{"compound": "Sc4Os3Ru3Co2", "space_group": "R-3m", "system": "2 + 2 superlattice", "method": "PBEsol+DMFT", "γ_el [mJ/(mol K²)]": 32.23}
{"compound": "argentojarosite (AgFe₃(SO₄)₂(OH)₆)", "method": "r²SCAN+U", "entropy of lattice vibrations at 50 K [J/(mol K)]": 42, "entropy of lattice vibrations at 100 K [J/(mol K)]": 120, "entropy of lattice vibrations at 200 K [J/(mol K)]": 278, "entropy of lattice vibrations at 298 K [J/(mol K)]": 413, "entropy of lattice vibrations at 600 K [J/(mol K)]": 736, "entropy of lattice vibrations at 1000 K [J/(mol K)]": 1017}
{"compound": "Mg₃CoNi₂", "space_group": "Fd-3m, no. 227", "method": "r2SCAN", "energy above hull (E_hull) [meV per atom]": 31, "cohesion energy [eV per atom]": 3.27, "DOS(E_F) [per eV per atom]": 0.63, "bare electronic specific heat coefficient γ [mJ/(mol K²)]": 8.94, "density [g/cm3]": 4.61}
{"compound": "SrY5Bi6", "space_group": "C2/m", "method": "r²SCAN+rVV10", "energy above hull (E_hull) [meV per atom]": 25, "cohesion energy [eV per atom]": 4.34, "DOS(E_F) [per eV per atom]": 0.21, "bare electronic specific heat coefficient γ [mJ/(mol K²)]": 6.0, "density [g/cm3]": 7.67, "formation energy per atom including spin-orbit coupling [eV per atom]": -1.096}
{"compound": "double perovskite Sr₂LuIrO₆", "method": "r2SCAN", "entropy of lattice vibrations at 50 K [J/(mol K)]": 20, "entropy of lattice vibrations at 100 K [J/(mol K)]": 70, "entropy of lattice vibrations at 200 K [J/(mol K)]": 167, "entropy of lattice vibrations at 298 K [J/(mol K)]": 243, "entropy of lattice vibrations at 600 K [J/(mol K)]": 399, "entropy of lattice vibrations at 1000 K [J/(mol K)]": 522}
{"compound": "InCr₂Se₄", "space_group": "Fd-3m, no. 227", "method": "r2SCAN", "energy above hull (E_hull) [meV per atom]": 12, "cohesion energy [eV per atom]": 3.56, "DOS(E_F) [per eV per atom]": 0.31, "bare electronic specific heat coefficient γ [mJ/(mol K²)]": 5.18, "density [g/cm3]": 5.45}
{"compound": "Mo₂O₃", "space_group": "R-3c, no. 167", "system": "-2% uniaxial strain along [11-20]", "method": "PBEsol+DMFT", "γ_el [mJ/(mol K²)]": 0.920}
{"compound": "Fe₄Al₉", "space_group": "I4/mmm, no. 139", "system": "double counting: fixed, bands: r2scan, kelvin: 600", "method": "r²SCAN+DMFT at 600 K with a fixed double counting", "proportion of states on the magnetic ions at the poorer edge of the DMFT band gap, defined as 0 if the gap is absent or set by a broad band [%]": 0.00, "electronic heat capacity coefficient by DMFT [mJ/(mol K²)]": 22}
{"compound": "La₅Cu₂", "space_group": "C2/c, no. 15", "method": "r2SCAN", "energy above hull (E_hull) [meV per atom]": 25, "cohesion energy [eV per atom]": 3.99, "DOS(E_F) [per eV per atom]": 1.03, "bare electronic specific heat coefficient γ [mJ/(mol K²)]": 16.94, "density [g/cm3]": 6.38}
{"compound": "Tm₅RuIn₄", "space_group": "P4/mmm, no. 123", "method": "ab initio molecular dynamics (r²SCAN, at a learned potential's melting point)", "enthalpy of fusion from ab initio molecular dynamics [kJ/mol]": 189, "ΔV_fus/V_solid [%]": 7.8, "volume of the solid at the calculated melting point from ab initio molecular dynamics [Å³/atom]": 25.17, "DFT-MD liquid density ρ_L at the computed T_m [g/cm3]": 8.60, "mean self-diffusion coefficient D of the liquid at the calculated melting temperature from ab initio molecular dynamics [10⁻⁵ cm²/s]": 0.4, "AIMD density of states at the Fermi level of the liquid at the calculated melting point [per eV and atom]": 0.68}
{"compound": "Hf₂ZrGeO₈", "space_group": "I-42m, no. 121", "method": "r2SCAN", "entropy of lattice vibrations at 50 K [J/(mol K)]": 14, "entropy of lattice vibrations at 100 K [J/(mol K)]": 53, "entropy of lattice vibrations at 200 K [J/(mol K)]": 140, "entropy of lattice vibrations at 298 K [J/(mol K)]": 218, "entropy of lattice vibrations at 600 K [J/(mol K)]": 394, "entropy of lattice vibrations at 1000 K [J/(mol K)]": 538}
{"compound": "TiPt₂", "space_group": "Immm, no. 71", "method": "PBEsol+DMFT", "γ_el [mJ/(mol K²)]": 5.055}